Calculated properties

- SrCaBN2Cl (space group Pnma): r2SCAN+U, at the ground state's structure estimated energy of the trivalent cerium 5d state below the bottom of the conduction band 1.01 eV
- NaGdBr4 (space group P2/c): PBEsol, at the ground state's structure estimated energy of the trivalent cerium 5d state below the bottom of the conduction band 1.05 eV